First-principles data

| Crystal | Space group | Method | Remark | Total spin moment [μB per formula unit] |
|---|---|---|---|---|
| HfTi2Fe3 | P4/mmm | r2SCAN | - | 0.00 |
| PdGa5 | No. 140 | r2SCAN+rVV10 | - | 0.00 |
| B5CN4 | No. 82 | r2SCAN | - | 0.00 |
| IrMnCoSi | No. 216 | vdW-DF-cx | - | 5.01 |
| Sr2SiO4 | No. 15 | r2SCAN | - | 0.00 |
| ScMgCd14 | No. 123 | r2SCAN | - | 0.00 |
| FeCo2Si | Fm-3m | PBEsol | - | 5.18 |
| HfTi2VSe8 | Pmmm | PBE | another spin order may be lower | 1.06 |
| FeCr2O4 | No. 227 | PBE+U | - | 2.00 |
| Mg2Mn2Nb2O9 | No. 165 | PBE+U | - | 0.00 |
| Fe3CoPt4 | No. 123 | HISS | another spin order may be lower | 13.46 |
| CsB6 | No. 221 | r2SCAN | - | 0.00 |
| Au4Tl3Sn4 | No. 71 | r2SCAN | - | 0.00 |
| GdPaRu2 | P4/mmm | r2SCAN | - | 6.99 |
| Pb4Mn4PAs3 | Pmm2 | PBE | - | 0.03 |
| ScSnO2 | R-3m | r2SCAN+rVV10 | - | 0.00 |
| Ba2Sr2BiSbTe | No. 24 | r2SCAN+rVV10 | - | 0.00 |
| BiInSe2 | No. 12 | r2SCAN+rVV10 | - | 0.00 |
| HgW2Se4 | No. 164 | r2SCAN+rVV10 | - | 0.00 |
| Nb4W2AgBi | Cmcm | r2SCAN | - | 0.00 |
| SrCaMnS3 | No. 63 | r2SCAN | - | 0.00 |
| Bi3SbTe2Se4 | No. 160 | r2SCAN+rVV10 | - | 0.00 |
| Mg2Zr3N5 | No. 12 | r2SCAN | - | 0.00 |
| AgAuSc2O4 | P-6m2 | HSE06 | - | 0.00 |